At the DFT (PBEsol) level, the (101) facet of ordered Ta0.1Nb0.9 (P4/mmm, no. 123) (t_film = 12.8 Å) shows a density of states within about 0.2 eV of the Fermi level of 1.164 states/eV per atom. According to r2SCAN+rVV10, PbRb2S2 (P21/c, no. 14) has a band centre from the valence band top (filled shells, S 3p) of -1.34 eV.